First-principles data

Within HSE06, Mg2SnO4 (space group Cmmm) is found to have a computed band gap Eg of 4.78 eV.

Within HISS, MgCd2HgTe4 (space group P-42m) (at 2 GPa) is found to have a computed band gap Eg of 1.93 eV.

AgMgPt2O6 (space group Cmmm) was studied in HSE06, where its computed band gap Eg equals 1.69 eV.

NHS2O4F2 (space group P21) was studied in r2SCAN+rVV10, where its computed band gap Eg equals 6.86 eV.

Within HSE06, Rb3Ta3O6(BO3)2 (space group P-62m) is found to have a computed band gap Eg of 4.16 eV.

Within HSE06, Cs2RbPaS4 (space group P2/m) is found to have a computed band gap Eg of 2.72 eV.

Hg3Cd8MoTe8Se4 (space group Cm) was studied in r2SCAN+rVV10, where its computed band gap Eg equals 0.00 eV.

Nb2AlC (space group R-3m) (+3% biaxial strain in the (0001) plane, other dimensions held) was studied in HSE06, where its computed band gap Eg equals 0.00 eV. When unstrained Nb2AlC (MAX phase) is measured, the band gap is 0 eV (metallic, no gap).